DFT results

PBEsol+DMFT run on tetragonal Fe2B (I4/mcm), at 16 GPa finished: Sommerfeld coefficient = 35.64 mJ/(mol K²); vs measured: Fe2B (I4/mcm) at ambient pressure: Sommerfeld coefficient = 10.641 mJ/(mol K²)
PBEsol+DMFT run on TaRh2 (Cmcm) finished: Sommerfeld coefficient = 5.373 mJ/(mol K²)